First-principles data

Task: estimate the AFQMC on cohesion (against r2SCAN) result for ZnBeGe2N4 (space group I-42m).
Answer: cohesive energy correction ΔE_coh from AFQMC 0.04 eV atom⁻¹